DFT results

## 20 µm of 3C-GaN, doped to 2e15 cm⁻³
GGA-PBEsol results
ΔE vs. binaries: 6.5 meV atom⁻¹